Simulation summary

r²SCAN run on Zr4NiGe (space group I422) finished: K_0 = 122 GPa
HSE06 run on monoclinic HfO2 (space group P21/c), W on Hf's site next to a vacancy of Hf (remark: W_Hf–v_Hf(-4) may not be converged; W_Hf–v_Hf can rearrange into a lower defect) finished: (3−/4−) transition level above the valence band = 4.64 eV, (3−/4−) transition level below the conduction band = 1.05 eV
r²SCAN run on FeNiPt₂ (space group P4/mmm) finished: interband imaginary permittivity ε″ at 3 eV = 17, interband imaginary permittivity ε″ at 5 eV = 6.3
r²SCAN run on Ca₂NiSn₂ (space group C2/m) finished: plasma energy = 3.09 eV, root-mean-square Fermi velocity = 4.34 ×10⁵ m/s, ρ_0 × λ = 24.6 ×10⁻¹⁶ Ω m², lowest Drude plasma frequency = 2.16 eV, maximum plasma energy ħω_p = 4.12 eV, resistivity–mean free path product along the best axis = 14.5 ×10⁻¹⁶ Ω m²